K2HgAuCl6 [C2/m] was studied in r2SCAN+rVV10 shifted to the HSE06 gap, where its RI (long-wavelength limit) equals 2.03, its clamped-ion dielectric permittivity ε(∞) equals 4.12, its refractive index at a wavelength of 589 nm equals 1.72, its static electronic birefringence equals 0.409, its 589 nm birefringence equals 0.763 and its photon energy hν at the 1 per micron onset of direct absorption equals 1.56 eV.
Within r2SCAN+rVV10 shifted to the HSE06 gap, AgPbBrCl2 [P21/m] is found to have a RI (long-wavelength limit) of 2.14, a clamped-ion dielectric permittivity ε(∞) of 4.57, a refractive index at a wavelength of 589 nm of 2.22, a static electronic birefringence of 0.055, a 589 nm birefringence of 0.065 and a V-number of 19.